With r2SCAN, we obtain for rhombohedral DyZr₃N₂ (dysprosium zirconium nitride) [R3̄m, No. 166] a unit-cell volume (hexagonal axes) of 628.6 Å³ and a number of atoms in the cell of 36.
With MACE-MPA-0 (machine-learned potential), we obtain for monoclinic intermetallic MnFeCoNi [P2/m, No. 10] a unit-cell volume (Z = 1) of 44.87 Å³.
Calculations on TlInSn2Bi2 [Cm] with PET-OMat-S (machine-learned potential) yield a unit-cell volume (48 atoms) of 1454 Å³.
With PET-OMat-S (machine-learned potential), we obtain for tetragonal CaLa₂ThN₄ (calcium lanthanum thorium nitride) [I4/mmm, No. 139] a unit-cell volume (16 atoms) of 285.6 Å³ and a volume per atom of 17.85 Å³.